Computed values

With r2SCAN+rVV10, we obtain for Li2Tl2PuSe4 in C2/m, No. 12 a m_h* at 20° from [101] of 0.59 m_e, an effective hole mass parallel to b of 0.89 m_e and a m_h* at 19° from [10−1] of 3.6 m_e.
With r2SCAN+U, we obtain for Ba2CoF6 in I4/mmm an effective mass of holes in the a–b plane of 24 m_e.
With r2SCAN+rVV10, we obtain for C13H18F3NO4 in P21, No. 4 an effective hole mass parallel to b of 5.2 m_e.
Calculations on C9H16DyNaO9 in P-1, No. 2 with r2SCAN+rVV10 yield a hole effective mass along the a axis of 15 m_e.
With r2SCAN, we obtain for Ra4PbF10 in R-3m an effective mass of holes in the a–b plane of 3.9 m_e.
With r2SCAN, we obtain for Ba2SrUO6 in P21/c an effective hole mass parallel to b of 2.9 m_e, a m* of holes at 10° from the a-axis of 3.1 m_e and a hole effective mass at 10° from the c* axis of 4.6 m_e.
Calculations on RhSbSe4 in C2/m, No. 12 with r2SCAN+rVV10 yield a m* of holes at 4° from the a-axis of 0.19 m_e, a hole effective mass at 4° from the c* axis of 1.6 m_e and an effective hole mass parallel to b of 1.8 m_e.
With r2SCAN, we obtain for CsTlBe2F8 in C2/m, No. 12 a m_h* at 6° from [10−1] of 8.8 m_e, an effective hole mass parallel to b of 26 m_e and a m_h* at 9° from [101] of 30 m_e.
Calculations on LaPO4 in Pnma with r2SCAN yield an effective hole mass parallel to b of 1.3 m_e, a hole mass parallel to the c-axis of 1.5 m_e and a hole effective mass along the a axis of 18 m_e.
Calculations on Na2Li2ZrO4 in C2/m, No. 12 with r2SCAN yield an effective hole mass parallel to b of 1.3 m_e and a hole effective mass at 7° from the c* axis of 2.6 m_e.
Calculations on CdCrO4 in Cmcm with r2SCAN yield a hole effective mass along the a axis of 1.6 m_e, an effective hole mass parallel to b of 1.6 m_e and a hole mass parallel to the c-axis of 1.7 m_e.
Calculations on Rb2SiTe2Se in C2/m, No. 12 with r2SCAN+rVV10 yield an effective hole mass parallel to b of 1.0 m_e, a hole effective mass at 9° from the c* axis of 1.7 m_e and a m* of holes at 9° from the a-axis of 7.0 m_e.